Computed values

We ran HSE on intermetallic FeCo₄Pt₅ (Pmmm, orthorhombic) and found that its magnetic moment is 13.89 μB per formula unit.